{"compound": "MgPbO2", "space_group": "P4mm", "method": "rev-vdW-DF2", "unit cell volume [Å³]": 215.6, "number of atoms in the cell": 12, "volume per atom [Å³]": 17.97}
{"compound": "Ag3Ru4", "space_group": "R-3m", "method": "PET-OMAD-S (machine-learned potential)", "cell volume V (hexagonal axes) [Å³]": 309.9, "number of atoms in the cell": 21}
{"compound": "Cr5Si3B", "space_group": "#193", "method": "r²SCAN", "unit cell volume (18 atoms) [Å³]": 198.9}
{"compound": "Si5Ge3", "space_group": "P-43m", "method": "PBEsol", "conventional cell volume [Å³]": 168.8, "number of atoms in the cell": 8}
{"compound": "HfNbNi2", "space_group": "#59", "method": "r²SCAN", "unit cell volume (8 atoms) [Å³]": 121.8, "volume per atom [Å³]": 15.22}
{"compound": "IrAg7", "space_group": "#225", "method": "rMS-RPBEl", "conventional cell volume [Å³]": 532.2, "number of formula units Z": 4}
{"compound": "TaNbB2", "space_group": "#123", "method": "PBEsol", "volume of the unit cell [Å³]": 47.67, "number of formula units Z": 1}
{"compound": "Ni", "space_group": "#225", "method": "PET-OMat-S (machine-learned potential)", "unit cell volume [Å³]": 43.06, "number of atoms in the cell": 4, "volume per atom [Å³]": 10.76}
{"compound": "R-MnO2", "method": "PBEsol", "remark": "not the ground state", "volume of the unit cell [Å³]": 118.1, "number of atoms in the cell": 12}
{"compound": "LiAg3Cl4", "space_group": "#221", "method": "PBEsol", "cell volume (Z = 1) [Å³]": 157.6}
{"compound": "rock-salt ZrN", "method": "SevenNet-0 (machine-learned potential)", "volume of the unit cell [Å³]": 98.34, "number of atoms in the cell": 8, "volume per atom [Å³]": 12.29}
{"compound": "Mg3(BO3)(OH)2F", "space_group": "#6", "method": "r²SCAN+rVV10", "volume of the conventional unit cell [Å³]": 214.6, "number of formula units Z": 2, "volume per atom [Å³]": 8.940}